First-principles data

FeCo3Pd2 [P3m1] by vdW-DF2 → net magnetic moment 1.35 μB/atom
VScMgS4 [Imma] by DFT-r2SCAN → net magnetic moment 0.00 μB/atom
Ni5SbP6O24 [R3] by r²SCAN+U → net magnetic moment 0.00 μB/atom
hexagonal close-packed nickel by DFT-PBEsol → net magnetic moment 0.64 μB/atom; vs experimental value: Ni (Fm-3m): saturation moment per atom = 0.616 μB (near 0 K)
RhCoHgAl [F-43m], on the lattice of RhCoZnAl by DFT-HSE06 → net magnetic moment 0.00 μB/atom
Ru2CoZrB [P4/mmm] by DFT-r2SCAN → net magnetic moment 0.00 μB/atom
Sr3Si2As4 [C2/c] by DFT-r2SCAN → net magnetic moment 0.00 μB/atom
Nb3Ag2O7F3 [P21] by DFT-r2SCAN → net magnetic moment 0.00 μB/atom
Ca6N3ClF2 [P-3m1] by DFT-r2SCAN → net magnetic moment 0.00 μB/atom
TaCuO3 [C2/m] by r²SCAN+U → net magnetic moment 0.00 μB/atom
ScTh2CPO2 [R3m] by DFT-r2SCAN → net magnetic moment 0.00 μB/atom
Ga2Ni8B [Immm] by DFT-r2SCAN → net magnetic moment 0.00 μB/atom
polonium dioxide [Fm-3m] by DFT-r2SCAN → net magnetic moment 0.00 μB/atom
CuSn3O4 [I4mm] by DFT (LDA) → net magnetic moment 0.00 μB/atom
NiC2N2S2 [P-1] by DFT (LDA) → net magnetic moment 0.00 μB/atom
AlLiC [P4/nmm] by DFT-r2SCAN → net magnetic moment 0.00 μB/atom
FeIn(AsO4)2 [I-4m2] by r²SCAN+U → net magnetic moment 0.00 μB/atom
pyrite platinum diphosphide by r²SCAN+rVV10 → net magnetic moment 0.00 μB/atom
Ni5Fe7P4 [P1] by DFT-r2SCAN → net magnetic moment 1.09 μB/atom
Zn3TeSe2 [P3m1] by r²SCAN+rVV10 → net magnetic moment 0.00 μB/atom
OsW7C8 [P-6m2] by DFT-r2SCAN → net magnetic moment 0.00 μB/atom
CuGdSi [P63/mmc] by DFT-r2SCAN → net magnetic moment 2.40 μB/atom; vs experimental value: CuGdSi (AlB2 type, P6/mmm): saturation moment per atom = 2.3 μB
UCu2Na2S4 [C2/m] by DFT-r2SCAN → net magnetic moment 0.00 μB/atom
Ti3Mn2N5 [R-3m] by r²SCAN+U → net magnetic moment 0.00 μB/atom
Fe6CoRh [Cmmm] by DFT-r2SCAN → net magnetic moment 2.42 μB/atom
NiCa8N2 [C2/m] by DFT-r2SCAN → net magnetic moment 0.05 μB/atom
GdHCl [R-3m] by r²SCAN+rVV10 → net magnetic moment 0.00 μB/atom
MoInSr2O6 [P21/c] by r²SCAN+U → net magnetic moment 0.10 μB/atom
MnCoO3 [R-3] by DFT-r2SCAN → net magnetic moment 0.00 μB/atom; vs experimental value: saturation moment per atom = 0.144 μB (ilmenite, extrapolated to 0 K and infinite field)
Fe2YbGe2(100) [I4/mmm], film thickness 3.9 Å by DFT-r2SCAN (remark: 4f moments left out) → net magnetic moment 0.84 μB/atom
GeVO2 [C2/m] by r²SCAN+U → net magnetic moment 0.00 μB/atom
NbMo4 [C2/m] by DFT-r2SCAN → net magnetic moment 0.00 μB/atom